Cu$_{2}$GaAlTe$_{4}$ (space group I$\bar{4}$), temperature: 300
functional: DFT-r2SCAN
LTC in the direction of easiest heat flow at 300 K from the phonon Boltzmann equation at the r2SCAN level: 11.05 W m-1 K-1
mean κ$_{lat}$ at 300 K with no phonon–isotope scattering (r2SCAN phonon BTE): 11.21 W m-1 K-1
four-phonon (4ph) share of scattering among the phonons responsible for heat transport at 300 K from the Peierls–Boltzmann equation in r2SCAN: 15.0 %
κ-weighted median phonon MFP (r2SCAN, BTE, 300 K): 215.3 nm
phononic thermal conductivity κ$_{ph}$ parallel to the crystallographic a axis at 300 K from the BTE at the r2SCAN level: 11.05 W m-1 K-1
κ$_{L}$ along b at 300 K (r2SCAN, phonon BTE): 11.05 W m-1 K-1

RbCoPuCl$_{6}$ (space group C2)
functional: r²SCAN+U+rVV10
magnitude of the Co spin magnetic moment with spin-orbit coupling: 2.68 μB
magnitude of the Pu spin magnetic moment with spin-orbit coupling: 4.54 μB
total spin magnetic moment with spin-orbit coupling: 1.86 μB per formula unit

Tl$_{2}$Au$_{4}$Se$_{3}$ (space group Pmmn)
functional: DFT-r2SCAN
volume: 26.1 Å3/atom

HfO$_{2}$(100) (P4$_{2}$/nmc)/InSe(0001) (P6$_{3}$/mmc) stack, lattice match 2
functional: r²SCAN+rVV10
W$_{sep}$: 0.503 J m⁻²
minimum atom–atom distance between film and substrate: 3.00 Å
interfacial dipole shift: 0.310 eV

P4/mmm Ba2Nb5O9(001) on Fm-3m Cu(111), fit 4
functional: r²SCAN+rVV10
W$_{sep}$: 1.44 J m⁻²
minimum atom–atom distance between film and substrate: 3.18 Å
Φ(film) − Φ(substrate): -2.67 eV

bismuth telluride (space group P2$_{1}$/m)
functional: DFT-PBEsol
theoretical minimum direct band gap: 0.837 eV
expt.: Bi2Te3 (R-3m): smallest direct gap = 0.18 eV

1T-zirconium diselenide
functional: vdW-DF3-opt2
mass per unit volume: 5.54 g/cm^3
E$_{hull}$ (compound itself excluded from the hull): -85 meV atom⁻¹
expt.: density = 5.47 g/cm³

MgGeP$_{2}$(110) (I$\bar{4}$2d)/CuAlSe$_{2}$(110) (I$\bar{4}$2d) junction
functional: r²SCAN+rVV10 with HSE06 band edges
remark: not checked against measurements
valence band offset of the film with respect to the substrate: -0.01 eV
conduction band offset of the film with respect to the substrate: -0.23 eV